Computed values

When AgGaO2 in Pna21 is calculated with r²SCAN, the total spin moment is 0.00 μB/formula unit. We ran r²SCAN on B2F2LiNaO3 in R32, rhombohedral and found that its total spin moment is 0.00 μB/formula unit. We ran PBE+D3(BJ) on VSnS4 in P2/m (remark: another spin order may be lower) and found that its total spin moment is 0.73 μB/formula unit. When CuO2Ti in Pmma, orthorhombic is calculated with r²SCAN+U, the total spin moment is 0.00 μB/formula unit. We ran r²SCAN+rVV10 on MnTaTe5 in Cmcm, orthorhombic and found that its total spin moment is 0.00 μB/formula unit. We ran r²SCAN+U on CoFe4Li2O8 in P1, triclinic and found that its total spin moment is 3.0 μB/formula unit. When Zr3Al3N in Fd-3m is calculated with r²SCAN, the total spin moment is 0.00 μB/formula unit. We ran r²SCAN+rVV10 on Ga3RbTe4 in Cm, monoclinic and found that its total spin moment is 0.00 μB/formula unit. We ran GGA-PBEsol on Na3Ti2CoO6 in C2/m (remark: another spin order may be lower) and found that its total spin moment is 2.00 μB/formula unit. We ran LDA (VWN) on Co3Ga in Fm-3m, cubic and found that its total spin moment is 3.90 μB/formula unit. When C14H12CoN2O10 in P-1 is calculated with r²SCAN+rVV10, the total spin moment is 3.00 μB/formula unit. When HK2NbO4 in Pc, monoclinic is calculated with r²SCAN, the total spin moment is 0.00 μB/formula unit.